Computed values

Within DFT-r2SCAN, BeCd2S2Se (Imm2) is found to have a volume of the conventional unit cell (Z = 2) of 268.5 Å³.
Within DFT-r2SCAN, Li2CaMgBi2 (P-4m2) is found to have a volume of the conventional unit cell of 172.1 Å³ and a number of atoms in the cell of 6.